{"compound": "K2Ga3", "space_group": "I4/mmm", "method": "r2SCAN+D3(BJ)-ATM", "unit-cell volume [Å³]": 535.0, "number of formula units Z": 4}
{"compound": "NiGaSbS4", "space_group": "Pmc21", "method": "r2SCAN+rVV10", "unit cell volume (14 atoms) [Å³]": 310.5, "volume per atom [Å³]": 22.18}
{"compound": "Ag2Sb2SeS5", "space_group": "Cm", "method": "SevenNet-0 (machine-learned potential)", "volume of the unit cell (20 atoms) [Å³]": 523.2}
{"compound": "Mn2ZnAs2", "space_group": "P42/nmc", "method": "DFT-r2SCAN", "cell volume V [Å³]": 201.3, "number of formula units Z": 2, "volume per atom [Å³]": 20.13}
{"compound": "Nb2FeRuSb2", "space_group": "Pm", "method": "DFT-r2SCAN", "conventional cell volume [Å³]": 442.6, "number of formula units Z": 4}
{"compound": "BaSrMg2", "space_group": "P4/mmm", "method": "DFT-r2SCAN", "unit cell volume [Å³]": 157.4, "number of formula units Z": 1}
{"compound": "Zr3GaC", "space_group": "Pm-3m", "method": "DFT (LDA)", "unit cell volume [Å³]": 86.47, "number of formula units Z": 1}
{"compound": "TaCoSi", "space_group": "Pnma", "method": "DFT-r2SCAN", "conventional cell volume (12 atoms) [Å³]": 156.4}
{"compound": "Be2(BO3)(OH)·H2O", "space_group": "Cc", "method": "r2SCAN+rVV10", "unit-cell volume (Z = 4) [Å³]": 355.1}
{"compound": "tetragonal SrC2", "space_group": "I4/mmm", "method": "r2SCAN+D4", "volume of the conventional unit cell [Å³]": 113.5, "number of formula units Z": 2}
{"compound": "Sr4AsP11", "space_group": "P1", "method": "r2SCAN+D4+SOC", "volume of the conventional unit cell [Å³]": 375.7, "number of formula units Z": 1}
{"compound": "K2AgSb", "space_group": "Cmcm", "method": "DFT-r2SCAN", "volume of the unit cell (Z = 4) [Å³]": 548.0}
{"compound": "Ra2MnReO6", "space_group": "Fm-3m", "method": "DFT-r2SCAN", "cell volume V (Z = 4) [Å³]": 568.0}
{"compound": "Rh4CuZnGa2", "space_group": "P4/mmm", "method": "PET-MAD-S 1.6 (machine-learned potential)", "unit-cell volume (Z = 1) [Å³]": 106.0}
{"compound": "Be2TeSe", "space_group": "Cmmm", "method": "GFN1-xTB (tight binding)", "volume of the unit cell (16 atoms) [Å³]": 323.6, "volume per atom [Å³]": 20.23}
{"compound": "Ba2TaMo3P4", "space_group": "P42/mcm", "method": "DFT-PBE", "unit cell volume (Z = 2) [Å³]": 425.4, "volume per atom [Å³]": 21.27}